Computed values

compound  space group  theory  Re(ε) at 633 nm  imaginary part of the relative permittivity at 633 nm
In$_4$Mg$_3$Sc  I4/mmm  r2SCAN  -16  33
Sn$_3$Pd$_4$MgCa$_2$  P-4m2  r2SCAN  -10  8.5
Zr$_3$Hf$_3$GeSb$_2$  P-62m  r2SCAN  -4.8  27
Y2Ni2Ir  C2/c  r2SCAN  1.0  24
Ir$_4$CaB$_4$  P4$_2$/nmc  r2SCAN  4.8  24
Y2Pt4InSn3  P-4m2  r2SCAN  -2.1  11
Hf$_4$BSe$_5$  C2/m  r2SCAN  6.6  11
NiCo$_3$N  Pm-3m  r2SCAN  -0.08  20
InAu$_2$Ca  P6$_3$/mmc  r2SCAN  -12  8.2
NbBeBi  Cmcm  r²SCAN+rVV10  8.3  19
Pt$_4$Pd$_4$Rh  I4/mmm  r2SCAN  -22  22
CaNi2Sn2  I4/mmm  r2SCAN  0.52  8.6
Rh$_3$MgLa$_2$As$_4$  P-4m2  r2SCAN  3.2  11
BaGa4Al3  P4/mmm  r2SCAN  -4.0  27
Ti8Cu3Zn  P4/mmm  r2SCAN  0.00  28
AlGaAu$_3$  Pmmn  r2SCAN  -16  25
In$_2$Zn$_9$Ca  R-3m  r2SCAN  -25  35
ordered Sc$_3$SiTe$_{0.5}$Se$_{1.5}$  C2/m  r2SCAN  3.2  12
PdRh$_2$ScB  P4/mmm  r2SCAN  13  38
Ga$_8$Mg$_3$  Immm  r2SCAN  -0.68  32
In$_3$Hf$_2$Mg$_3$  Pmmm  r2SCAN  2.9  25
Fe$_4$NbMg  F-43m  r2SCAN  2.8  25
Rh$_7$Mg$_4$Sb$_6$  Im-3m  r2SCAN  3.7  25
Ga$_5$PtPdCa  Imm2  r2SCAN  -13  27